Computed values

formula, symmetry, theory, result
intermetallic PtAg8Au2, #71, DFT-r2SCAN, interband ε2 (3 eV) 5.4; interband ε2 (5 eV) 3.9
intermetallic PaCoAu, #63, DFT-r2SCAN, interband ε2 (3 eV) 21; interband ε2 (5 eV) 11
La3Cu4Zn4, Immm, DFT-r2SCAN, interband ε2 (3 eV) 6.8; interband ε2 (5 eV) 5.4
Ba2MgGa3Ge4 (barium magnesium gallium germanide), #115, DFT-r2SCAN, interband ε2 (0.5 eV) 26; interband ε2 (0.75 eV) 23; interband ε2 (1 eV) 19; interband ε2 (1.25 eV) 14; interband ε2 (1.5 eV) 16; interband ε2 (2 eV) 21
Au3InGe (gold indium germanide), #11, DFT-r2SCAN, interband ε2 (0.5 eV) 109; interband ε2 (0.75 eV) 89; interband ε2 (1 eV) 56; interband ε2 (1.25 eV) 39; interband ε2 (1.5 eV) 30; interband ε2 (2 eV) 21
Sc3PdO (scandium palladium oxide), #140, DFT-r2SCAN, interband ε2 (3 eV) 9.7; interband ε2 (5 eV) 8.0
CaLa4Se5 (calcium lanthanum selenide), #87, r²SCAN+rVV10, interband ε2 (3 eV) 1.3; interband ε2 (5 eV) 7.6
ScZrSe2, Imm2, DFT-r2SCAN, interband ε2 (3 eV) 8.3; interband ε2 (5 eV) 9.4